Computed values

BaMg2MnTe4 (space group Cmcm)
functional: r2SCAN+rVV10
distance to the next valence band of its spin: 0.10 eV

PbOsBr6 (space group C2/c)
functional: r2SCAN+rVV10
distance to the next valence band of its spin: 0.00 eV

Zn4MnSe5 (space group P3m1)
functional: r2SCAN
distance to the next valence band of its spin: 0.11 eV

CaMnO3 (space group I4/mcm)
functional: r2SCAN+U
distance to the next valence band of its spin: 0.00 eV

rubidium manganese bromide (space group P63/mmc)
functional: r2SCAN+U+rVV10
distance to the next valence band of its spin: 0.00 eV

Rb5CmO4 (space group Pmmn)
functional: r2SCAN+rVV10
distance to the next valence band of its spin: 0.01 eV

Li2PbUSe4 (space group P2/m)
functional: r2SCAN
distance to the next valence band of its spin: 0.23 eV

GdPtSb (space group F-43m)
functional: r2SCAN
distance to the next valence band of its spin: 0.00 eV

CaCr2O6 (space group C2/m)
functional: r2SCAN+U
distance to the next valence band of its spin: 0.45 eV

BaFe(PO4)(OH) (space group P212121)
functional: r2SCAN+U
distance to the next valence band of its spin: 0.00 eV

RbZnNpS3 (space group Cmcm)
functional: r2SCAN+rVV10
distance to the next valence band of its spin: 0.00 eV

CoMn2Ti3(PO4)6 (space group P1)
functional: r2SCAN+U
distance to the next valence band of its spin: 0.22 eV
distance to the valence top of the other spin: 0.66 eV

CrZrSbO6 (space group P42nm)
functional: r2SCAN+U
distance to the next valence band of its spin: 0.00 eV

GaMoO4 (space group I41md)
functional: r2SCAN+U
distance to the next valence band of its spin: 0.47 eV

AgCuCl6 (space group P-1)
functional: r2SCAN+rVV10
distance to the next valence band of its spin: 0.17 eV

KCm2NbO6 (space group C2/m)
functional: r2SCAN
distance to the next valence band of its spin: 0.33 eV

LaCe3O4Br4 (space group Amm2)
functional: r2SCAN+rVV10
distance to the next valence band of its spin: 0.00 eV
distance to the valence top of the other spin: 2.96 eV

RbGd2CuSeS3 (space group Cmcm)
functional: r2SCAN
distance to the next valence band of its spin: 0.07 eV

Ra2LaWO6 (space group R-3m)
functional: r2SCAN+U
distance to the next valence band of its spin: 2.44 eV

Rb3CuF5 (space group P4/mbm)
functional: r2SCAN
distance to the next valence band of its spin: 0.00 eV
distance to the valence top of the other spin: 0.43 eV

C6H8MnN2O4S (space group Cmcm)
functional: r2SCAN+rVV10
distance to the next valence band of its spin: 0.00 eV

TmMoO4 (space group C2/c)
functional: r2SCAN+U
distance to the next valence band of its spin: 0.01 eV

Rb2MgNp2Se6 (space group C2/m)
functional: r2SCAN+rVV10
distance to the next valence band of its spin: 0.00 eV

KFeCr2O8 (space group C2/m)
functional: r2SCAN+U
distance to the next valence band of its spin: 0.08 eV

Rb2LiYbF6 (space group Fm-3m)
functional: r2SCAN
distance to the next valence band of its spin: 0.00 eV
distance to the valence top of the other spin: 0.93 eV

Cs3Y2USe6 (space group C2/m)
functional: r2SCAN+rVV10
distance to the next valence band of its spin: 0.00 eV

potassium hypochromate (space group Fmm2)
functional: r2SCAN+U
distance to the next valence band of its spin: 2.29 eV

TlPu(SO4)2 (space group C2/m)
functional: r2SCAN
distance to the next valence band of its spin: 0.17 eV
distance to the valence top of the other spin: 2.81 eV

β-rhenium tetrachloride
functional: r2SCAN+rVV10
distance to the next valence band of its spin: 0.00 eV

KFeAlF6 (space group C2/c)
functional: r2SCAN+U
distance to the next valence band of its spin: 0.00 eV
distance to the valence top of the other spin: 1.90 eV

FrFeF6 (space group R-3m)
functional: r2SCAN+U
distance to the next valence band of its spin: 0.01 eV

Fe3B7O14 (space group Cc)
functional: r2SCAN+U
distance to the next valence band of its spin: 0.00 eV
distance to the valence top of the other spin: 0.97 eV